Computed values

With HSE12, we obtain for intermetallic Ti₂ZnAl (I4/mmm) a softest optical mode frequency at q = 0 (negative if unstable) of 195.6 cm-1.
With DFT (r2SCAN), we obtain for intermetallic SrNiIr (Imma) a largest atomic magnetic moment of 0.30 Bohr magnetons, a spontaneous magnetization of 0.07 T, a magnitude of the spin polarization at the Fermi level of 6 % and an energy gain of the FM state over the most stable alternative spin configuration of 5 meV per magnetic atom.
With DFT (r2SCAN), we obtain for Rh6Sn3B2Bi2 (P-62m) a D(E_F) with spin-orbit interaction of 0.38 per eV per atom.
Calculations on Ba₂YWO₆ (barium yttrium tungsten oxide) (R3̄m) with hybrid DFT (HSE06) yield a calculated band gap of 0.78 eV.